| formula | symmetry | method | remark | result |
|---|---|---|---|---|
| TiVC2 | Pmmm | PBEsol | - | conventional cell volume 38.48 Å³; number of atoms in the cell 4; volume per atom 9.621 Å³ |
| Ba3Eu2Si2N6 | C2/c, monoclinic | r2SCAN | - | volume of the conventional unit cell 927.7 Å³; number of atoms in the cell 52 |
| TiNiAl | P3m1, trigonal | MACE-MPA-0 (machine-learned potential) | - | unit cell volume 42.18 Å³; number of formula units Z 1 |
| rock-salt AlP | Fm-3m | SCAN | - | cell volume (8 atoms) 127.4 Å³; volume per atom 15.93 Å³ |
| Cr2NbWO8 | P2, monoclinic | r2SCAN | - | unit cell volume 127.7 Å³; number of atoms in the cell 12 |
| Cu3Pd | R-3m | r2SCAN | - | conventional cell volume (hexagonal axes) 150.7 Å³; number of atoms in the cell 12 |
| Cu6AgAu5 | C2/m, monoclinic | r2SCAN | - | unit cell volume 348.5 Å³; number of formula units Z 2 |
| CoNiPt6 | I4/mmm, tetragonal | r2SCAN | - | cell volume (Z = 2) 229.6 Å³ |
| IrC | P63/mmc | MACE-MPA-0 (machine-learned potential) | - | conventional cell volume (4 atoms) 40.08 Å³; volume per atom 10.02 Å³ |
| Zn2In2Se5 | P21, monoclinic | r2SCAN+rVV10 | - | cell volume (36 atoms) 932.4 Å³ |
| ThHfO4 | C2/c | r2SCAN | - | volume of the conventional unit cell (Z = 4) 325.4 Å³ |
| Mn4Co8Pb3Sb | Pm-3m, cubic | PBEsol | - | unit cell volume 214.5 Å³; number of formula units Z 1; volume per atom 13.41 Å³ |
| NbGe2 | I4/mmm, tetragonal | HSE06 | - | conventional cell volume (6 atoms) 96.48 Å³; volume per atom 16.08 Å³ |
| ScGaAl2N4 | Pm | optB88-vdW | - | cell volume V (8 atoms) 94.69 Å³; volume per atom 11.84 Å³ |
| TlMnScS3 | Cmcm, orthorhombic | r2SCAN | - | unit-cell volume 549.8 Å³; number of formula units Z 4; volume per atom 22.91 Å³ |
| Cd5HgS3Te3 | P3m1, trigonal | PBE | - | unit cell volume (12 atoms) 370.8 Å³; volume per atom 30.90 Å³ |
| Ba4Mn2O7 | Cmce, orthorhombic | r2SCAN+U | - | unit-cell volume (52 atoms) 848.1 Å³ |
| Fe2SiO4 olivine | - | r2SCAN+D3 | D3 may have made this false | cell volume (28 atoms) 304.4 Å³ |
| NaSr5GeSe5 | Amm2, orthorhombic | r2SCAN | - | unit cell volume (96 atoms) 2909 Å³ |
| TaNbO5 | I4mm, tetragonal | PBEsol+U | - | cell volume 263.4 Å³; number of atoms in the cell 14 |
| SiGe3 | P-4m2, tetragonal | revPBE | - | volume of the unit cell 92.87 Å³; number of formula units Z 1 |
| PdAu | Pm-3m, cubic | MACE-MPA-0 (machine-learned potential) | - | unit cell volume 33.75 Å³; number of formula units Z 1 |
| TiSi2O6 | C2, monoclinic | PBE | - | cell volume V 276.0 Å³; number of atoms in the cell 18 |
| BaSi | Cmcm, orthorhombic | PBE | - | volume of the unit cell 254.8 Å³; number of atoms in the cell 8 |